Computed values

Task: estimate the PET-MAD-S 1.6 (machine-learned potential) result for ordered Sn$_{0.5}$Ge$_{0.5}$Se$_{0.25}$Te$_{0.75}$ [Cm].
Answer: volume of the conventional unit cell 471.2 Å³ and number of atoms in the cell 16

Q: What does DFT-PBEsol give for Sr2Ga3 [Cmcm]?
A: The volume of the conventional unit cell (20 atoms) is 541.3 Å³.

Task: estimate the EAM (force field) result for Co$_{2}$Cu$_{3}$Ni$_{3}$ [Pm].
Answer: volume of the conventional unit cell (Z = 1) 90.24 Å³

Task: estimate the r2SCAN+rVV10 result for BaRhAsO6 [P312].
Answer: volume of the conventional unit cell (9 atoms) 127.0 Å³

Q: What does DFT-PBEsol give for AsCu$_{3}$ [P6$_{3}$/mmc]?
A: The volume of the conventional unit cell is 100.8 Å³ and the number of formula units Z is 2.

Q: What does DFT-r2SCAN give for FeLaSi$_{2}$ [P2$_{1}$/m]?
A: The volume of the conventional unit cell is 142.7 Å³ and the number of atoms in the cell is 8.

Q: What does HSEsol give for CaF$_{6}$InV [P312]?
A: The volume of the conventional unit cell (9 atoms) is 158.1 Å³ and the volume per atom is 17.57 Å³.

Task: estimate the DFT-r2SCAN result for CsGaO$_{2}$ [Fd$\bar{3}$m].
Answer: volume of the conventional unit cell (32 atoms) 599.9 Å³

Task: estimate the DFT-r2SCAN result for Ba4PbBiO8 [P2/m].
Answer: volume of the conventional unit cell (14 atoms) 254.5 Å³

Q: What does DFT-r2SCAN give for FeNb [Pm$\bar{3}$m]?
A: The volume of the conventional unit cell (Z = 1) is 29.25 Å³ and the volume per atom is 14.63 Å³.

Q: What does DFT-r2SCAN give for cassiterite (O$_{2}$Sn)?
A: The volume of the conventional unit cell is 72.52 Å³ and the number of formula units Z is 2.

Task: estimate the DFT-r2SCAN result for La$_{2}$Li$_{8}$Mg$_{9}$ [R$\bar{3}$m].
Answer: volume of the conventional unit cell (hexagonal axes, Z = 3) 1353 Å³ and volume per atom 23.74 Å³

Q: What does r2SCAN+rVV10 give for BaCl$_{6}$LaLi [P3]?
A: The volume of the conventional unit cell (Z = 1) is 222.3 Å³ and the volume per atom is 24.70 Å³.

Q: What does DFT-r2SCAN give for Ac$_{4}$AsS$_{3}$ [I4/mmm]?
A: The volume of the conventional unit cell is 474.7 Å³ and the number of atoms in the cell is 16.

Task: estimate the DFT-r2SCAN result for TiCuAl [P63/mmc].
Answer: volume of the conventional unit cell (6 atoms) 87.25 Å³

Q: What does DFT-r2SCAN give for wurtzite CdTe [P63mc]?
A: The volume of the conventional unit cell is 139.9 Å³ and the number of atoms in the cell is 4.

Q: What does DFT-PBEsol give for Al$_{2}$Ga$_{5}$InN$_{4}$P$_{4}$ [P1] (remark: doubtful: it relaxed to a cell whose proportions differ from the given one's by over 8%)?
A: The volume of the conventional unit cell is 251.2 Å³ and the number of formula units Z is 1.

Task: estimate the DFT-HSE06 result for ordered Y$_{2}$In$_{1.5}$Ga$_{0.5}$Se [Pm].
Answer: volume of the conventional unit cell (10 atoms) 249.4 Å³

Task: estimate the DFT-PBEsol result for Ge$_{4}$Si [C2/m].
Answer: volume of the conventional unit cell 443.1 Å³ and number of formula units Z 4

Task: estimate the optB88-vdW result for LiAlGe [F-43m].
Answer: volume of the conventional unit cell (Z = 4) 221.1 Å³

Task: estimate the DFT-r2SCAN result for B$_{3}$NO$_{6}$ [P1].
Answer: volume of the conventional unit cell 693.6 Å³ and number of atoms in the cell 40

Q: What does DFT (LDA) give for BiIn$_{2}$Sb [P$\bar{4}$m2]?
A: The volume of the conventional unit cell is 142.3 Å³ and the number of formula units Z is 1.

Q: What does DFT-r2SCAN give for Al$_{4}$Ni$_{3}$Y [Im$\bar{3}$m]?
A: The volume of the conventional unit cell (16 atoms) is 238.0 Å³ and the volume per atom is 14.88 Å³.

Q: What does DFT-PBEsol give for CuMgP [P6$_{3}$mc]?
A: The volume of the conventional unit cell (6 atoms) is 87.99 Å³.

Task: estimate the r2SCAN+rVV10 result for Sr2NI [P63/mmc].
Answer: volume of the conventional unit cell (8 atoms) 212.7 Å³

Q: What does DFT-PBEsol give for KAlTe2 [I4/mcm]?
A: The volume of the conventional unit cell (Z = 4) is 497.8 Å³.

Q: What does DFT-r2SCAN give for Al$_{5}$Co$_{6}$Mn [Cmmm]?
A: The volume of the conventional unit cell (24 atoms) is 274.3 Å³ and the volume per atom is 11.43 Å³.

Q: What does MACE-MPA-0 (machine-learned potential) give for Co8NbW2Ti [P3m1, No. 156]?
A: The volume of the conventional unit cell (Z = 1) is 148.7 Å³.

Q: What does r2SCAN+rVV10 give for GaHf$_{2}$P$_{2}$Sb [P$\bar{4}$m2]?
A: The volume of the conventional unit cell is 112.6 Å³ and the number of formula units Z is 1.

Task: estimate the r2SCAN+U result for CaO$_{7}$V$_{2}$Zr [C2].
Answer: volume of the conventional unit cell 302.7 Å³ and number of atoms in the cell 22

Q: What does DFT-r2SCAN give for Au$_{3}$PdSb$_{2}$ [R$\bar{3}$m]?
A: The volume of the conventional unit cell (hexagonal axes) is 390.2 Å³ and the number of formula units Z is 3.

Task: estimate the PET-OMat-S (machine-learned potential) result for GeLi$_{2}$S$_{3}$SeSr [Cm].
Answer: volume of the conventional unit cell 356.1 Å³ and number of formula units Z 2